DFT results

compound & space group & functional & work of adhesion to sapphire(0001) by r2SCAN [J/m²] \\
\hline
ZrSb & #198 & r2SCAN & 1.19 \\